First-principles data

PW91 run on simple cubic Bi in Pm-3m, no. 221 finished: unit cell volume (1 atom) = 35.45 Å³